Q: What does r²SCAN+rVV10 give for RbCeTeSe (R3m)?
A: The electron band mass is 19.00 mₑ.

Task: estimate the HISS+SOC result for AuCu2VSe4 (P-42m).
Answer: electron band mass 2.05 mₑ